DFT results

At the HSE06 level, K2TaNbO6 (R3m) shows a unit-cell volume (hexagonal axes) of 384.3 Å³ and a number of formula units Z of 3. According to r2SCAN, ZrAuAl (F-43m) has a unit-cell volume of 248.8 Å³ and a number of formula units Z of 4. At the PET-OMat-S (machine-learned potential) level, Ba1 S3 Ta1 (No. 194) shows a unit-cell volume (Z = 2) of 243.3 Å³ and a volume per atom of 24.33 Å³. According to PET-OMAD-S (machine-learned potential), Si2 Zn4 Zr3 (No. 189) has a unit-cell volume of 145.0 Å³, a number of formula units Z of 1 and a volume per atom of 16.11 Å³. According to r²SCAN+rVV10, Hf2CoPdGe2 (P3m1) has a unit-cell volume (Z = 1) of 97.16 Å³. According to HSE06+D3, BeTe (beryllium telluride) (No. 216) has a unit-cell volume (Z = 4) of 170.2 Å³. According to r2SCAN, Hf3 N12 Sc2 Ti7 (No. 164) has a unit-cell volume of 247.7 Å³ and a number of formula units Z of 1. According to r²SCAN+rVV10, Na2MgAl10O17 (R3m) has a unit-cell volume (hexagonal axes) of 916.2 Å³ and a number of atoms in the cell of 90. At the PBE level, ScPb2NbO6 (Amm2) shows a unit-cell volume (Z = 2) of 287.7 Å³. According to PBEsol, K2YScTe4 (P2/m) has a unit-cell volume (Z = 1) of 263.2 Å³. At the r²SCAN+rVV10 level, K3 Se3 Ti1 (No. 12) shows a unit-cell volume (28 atoms) of 878.9 Å³. According to r2SCAN, ZnGeP2 (zinc germanium phosphide) (No. 160) has a unit-cell volume (hexagonal axes) of 240.7 Å³, a number of formula units Z of 3 and a volume per atom of 20.06 Å³. According to rev-vdW-DF2, Se6 Sn2 Ta1 Te2 V1 (No. 6) has a unit-cell volume of 312.8 Å³ and a number of formula units Z of 1. According to HSE06, Pt1 V5 (No. 65) has a unit-cell volume (12 atoms) of 159.0 Å³. According to MACE-MPA-0 (machine-learned potential), Co3 Ni4 Pt1 (No. 123) has a unit-cell volume of 93.67 Å³ and a number of atoms in the cell of 8. At the r2SCAN level, Co3 La3 Zn1 (No. 63) shows a unit-cell volume of 605.9 Å³ and a number of formula units Z of 4. At the r2SCAN level, L12 MnPd3 (No. 221) shows a unit-cell volume (4 atoms) of 59.40 Å³. At the HSE12s level, Pd2 Pt1 Tl1 (No. 12) shows a unit-cell volume of 131.9 Å³ and a number of atoms in the cell of 8. At the r2SCAN level, ZnFe2GeN4 (P2221) shows a unit-cell volume of 892.0 Å³ and a number of atoms in the cell of 80. According to PBEsol, C1 Co3 Li1 (No. 221) has a unit-cell volume (5 atoms) of 49.75 Å³. According to MACE-MPA-0 (machine-learned potential), Hf1 O6 Sr2 Zr1 (No. 12) has a unit-cell volume of 283.6 Å³ and a number of formula units Z of 2. At the r2SCAN level, BaO (P63/mmc) shows a unit-cell volume (Z = 2) of 99.49 Å³. At the r2SCAN level, Ge2 Ir1 La1 Si1 (No. 107) shows a unit-cell volume of 193.6 Å³ and a number of formula units Z of 2. According to r²SCAN+U+rVV10, Al2 Cs2 Lu1 Na1 O46 Si14 V8 (No. 1) has a unit-cell volume of 1029 Å³ and a number of formula units Z of 1.